Au₅Sn (space group R32) by GGA-PBE -> M_tot per f.u. 0.00 μ_B
rock-salt manganese(II) selenide by r²SCAN -> magnetic moment 0.00 μB per formula unit
MnSnSb₂O₈ (space group Cmmm) by GGA-PBEsol (remark: not the ground state) -> total spin moment per formula unit 4.70 μB
Li₂CaPb (space group Fm-3m) by r²SCAN -> net magnetic moment 0.00 μB/formula unit